- copper germanium telluride (Cu2GeTe3) (space group Imm2), +1% (010) biaxial strain: PET-MAD-S 1.6 (machine-learned potential) energy relative to the unstrained structure 1.656 meV atom⁻¹, half-trace of the in-plane stress tensor (compression negative) 0.971 GPa
- theta-aluminum oxide, +2% (001) biaxial strain: PET-MAD-S 1.6 (machine-learned potential) energy relative to the unstrained structure 9.514 meV atom⁻¹, half-trace of the in-plane stress tensor (compression negative) 7.965 GPa
- L1₂-ordered Pt3Ag, uniaxial strain ε = +0.75% along [111]: EAM (force field) energy relative to the unstrained structure 0.582 meV atom⁻¹, uniaxial stress (tension positive) 1.627 GPa
- Ti6Al3C2N (space group P6_322), -0.75% (0001) biaxial strain: PET-OMat-S (machine-learned potential) energy relative to the unstrained structure 1.562 meV atom⁻¹, half-trace of the in-plane stress tensor (compression negative) -2.477 GPa
- Ba6Sr5CaMg4 (space group C2/m), +1% (010) biaxial strain: MACE-MPA-0 (machine-learned potential) energy relative to the unstrained structure 0.638 meV atom⁻¹, half-trace of the in-plane stress tensor (compression negative) 0.212 GPa
- AgCuHgSnS4 (space group I-4), +1.5% (100) biaxial strain: r²SCAN energy relative to the unstrained structure 1.642 meV atom⁻¹, half-trace of the in-plane stress tensor (compression negative) 0.766 GPa
- ZrTiTa12W2 (space group Fm-3), uniaxial strain ε = +1% along [110]: CHGNet 0.3.0 (machine-learned potential) energy relative to the unstrained structure 0.441 meV atom⁻¹, uniaxial stress (tension positive) 0.772 GPa
- CsLaSTe (space group R3m), biaxially strained by -3.6% in the (0001) plane, cell otherwise fixed: CHGNet 0.3.0 (machine-learned potential) energy relative to the unstrained structure 15.96 meV atom⁻¹, half-trace of the in-plane stress tensor (compression negative) -2.206 GPa